- orthorhombic MnCoSi (Pnma), (001)-plane biaxial strain: +1%: AM05+SOC magnetic moment per atom 1.11 Bohr magnetons per atom
- Rh7Au (Fm-3m): hybrid DFT (HSE06) lowest zone-center optical phonon frequency (negative if imaginary) 103.1 1/cm
- BSe (R-3m): hybrid DFT (HSE06) calculated smallest direct gap 3.944 eV
- C10H7Br2NO2 (P-1): r2SCAN+rVV10 shifted to the HSE06 gap refractive index in the long-wavelength limit 1.85, ε_∞ 3.43, n(589 nm) 1.91, birefringence Δn at long wavelengths 0.496, birefringence value (Δn) at λ = 589 nm 0.569, Abbe coefficient 18
- Ni3IrSi2 (Pmc21): DFT (r2SCAN) (remark: metallic, and in good metals electrons carry most of the heat) B/G 3.12, longitudinal wave speed c_L 5.80 km s⁻¹, speed of sound (transverse waves) 2.75 km s⁻¹, average speed of sound 3.09 km s⁻¹, characteristic Debye temperature Θ 407 K, minimum phonon thermal conductivity 1.2 W/(m K)
- WC(10-10) [P-6m2]/Bi2O2Se(103) [I4/mmm] junction: r2SCAN+rVV10 minimum interfacial distance 1.40 Å
- Sr3BiN(110) [Pm-3m]/NdAlO3(11-20) [R-3c] junction: r2SCAN+rVV10 work of separation 0.83 J/m2, minimum interfacial distance 2.46 Å, interface dipole potential step ΔV -0.74 eV
- Y2Fe2RhIr2B4 (Fmmm): DFT (r2SCAN) magnitude of the Fe spin magnetic moment with spin-orbit coupling 2.26 μB
- PdNi2Zn3 (P4/mmm): DFT (r2SCAN) calculated VBM–CBM gap 0.00 eV
- In2GeCl2Br2 (Immm): rVV10 conduction-band effective mass 0.48 m_0
- Cr2Ta2C3 (C2/m): PBEsol+DMFT max. long-lived d moment (PM state) 0.221 μB, max. d-shell μ_inst 1.893 μB, mass enhancement m*/m 1.206
- RaReH9 (P63/mmc): DFT (r2SCAN) convex hull distance ΔE_hull 0.0 meV per atom, cohesive energy (E_coh) 3.06 eV/atom, mass per unit volume 5.77 g/cm³, ΔH_f (incl. SOC) -0.325 eV/atom